LiRu9 (space group P-6m2, No. 187)
functional: r²SCAN
magnetic moment: 0.00 μB per formula unit

germanium oxide (space group P-3m1, No. 164)
functional: r2SCAN+rVV10
magnetic moment: 0.00 μB per formula unit

ZrCrNi2B2 (space group P-62m, No. 189)
functional: PBE
remark: another spin order may be lower
magnetic moment: 1.19 μB per formula unit

Ni2In-type Zr2Al
functional: PBEsol
magnetic moment: 0.00 μB per formula unit

SrV4O9 (space group P4/n, No. 85)
functional: r²SCAN
magnetic moment: 0.00 μB per formula unit

SiB2O5 (space group P21, No. 4)
functional: PBE
magnetic moment: 0.00 μB per formula unit

ZrVS2Se2 (space group P-6m2)
functional: r2SCAN+D3(BJ)
remark: another spin order may be lower
magnetic moment: 1.09 μB per formula unit

FeNi6Ge (space group P4/mmm, No. 123)
functional: PBEsol
magnetic moment: 5.32 μB per formula unit

PbBi6O12 (space group P1, No. 1)
functional: r²SCAN
magnetic moment: 0.00 μB per formula unit

Co3Pd3Sb2 (space group P4mm, No. 99)
functional: LDA
remark: another spin order may be lower
magnetic moment: 1.32 μB per formula unit

Ti3Mn3InSb (space group Amm2)
functional: PBEsol
remark: doubtful; another spin order may be lower
magnetic moment: 4.4 μB per formula unit

Sn4S5 (space group I4/m, No. 87)
functional: HSE06+D3
magnetic moment: 0.00 μB per formula unit

Ni5Pt (space group Cmmm)
functional: r²SCAN
magnetic moment: 4.25 μB per formula unit

CuCrTiO4 (space group Cm)
functional: r2SCAN+U
remark: the magnetic order is undecided
magnetic moment: 0.00 μB per formula unit

Ti6BeGe2 (space group P-62m, No. 189)
functional: r²SCAN
magnetic moment: 0.00 μB per formula unit

Sn2GeO6 (space group P42/mnm, No. 136)
functional: r2SCAN+rVV10
magnetic moment: 0.00 μB per formula unit

W2CoNiSi2 (space group Ama2, No. 40)
functional: r²SCAN
magnetic moment: 0.00 μB per formula unit

Bi2ZrO4Cl2 (space group I4/mmm, No. 139)
functional: optB86b-vdW
magnetic moment: 0.00 μB per formula unit

MgFe2(CO3)4 (space group P-1, No. 2)
functional: r2SCAN+U
magnetic moment: 0.00 μB per formula unit

MgMnPt4Au2N2 (space group I4/mmm, No. 139)
functional: HSE06
remark: not the ground state
magnetic moment: 3.97 μB per formula unit

LiHgGaF6 (space group P-31c, No. 163)
functional: r2SCAN+rVV10
magnetic moment: 0.00 μB per formula unit

Be3Al2Si6O18 beryl
functional: r²SCAN
magnetic moment: 0.00 μB per formula unit

BaCaMgTe3 (space group Cmcm, No. 63)
functional: HSEsol
magnetic moment: 0.00 μB per formula unit

Cd2FeIrO6 (space group P21/c, No. 14)
functional: r2SCAN+U
magnetic moment: 0.00 μB per formula unit

PAt3O4 (space group R3, No. 146)
functional: r2SCAN+rVV10
magnetic moment: 0.00 μB per formula unit

Rb3CrF6 (space group Fm-3m, No. 225)
functional: r²SCAN
magnetic moment: 3.0 μB per formula unit

K2LiGaF6 (space group P4/mmm, No. 123)
functional: r²SCAN
magnetic moment: 0.00 μB per formula unit

hawleyite (cadmium(II) sulfide)
functional: r²SCAN
magnetic moment: 0.00 μB per formula unit

chalcopyrite silver gallium telluride
functional: r²SCAN
magnetic moment: 0.00 μB per formula unit

CoTiRuO6 (space group P-31c)
functional: r2SCAN+U
magnetic moment: 1.00 μB per formula unit

Ba2PbHfO6 (space group R-3, No. 148)
functional: r²SCAN
magnetic moment: 0.00 μB per formula unit

CrZrVO6 (space group P42nm, No. 102)
functional: r2SCAN+U
magnetic moment: 3.00 μB per formula unit